Simulation summary

Compound, Space group, Functional, Conduction-electron plasma energy [eV]
scandium platinum germanide (Sc2PtGe), "Fm-3m, no. 225", "r2SCAN, from the optical spectrum", 5.09
C15b CaMgNi4, -, "r2SCAN, from the optical spectrum", 3.36